MnInGaO4 (#74) | r2SCAN+U | unit cell volume (28 atoms) 331.0 Å³
AgCuAl3 (Cm) | PET-OMAD-S (machine-learned potential) | volume of the conventional unit cell 150.2 Å³ | number of formula units Z 2
alpha-Mg3Sb2 | r2SCAN+D3(BJ) | volume of the conventional unit cell (5 atoms) 128.0 Å³
Ba2ZrMoO6 (I4/mmm) | r2SCAN+U | unit cell volume 284.8 Å³ | number of formula units Z 2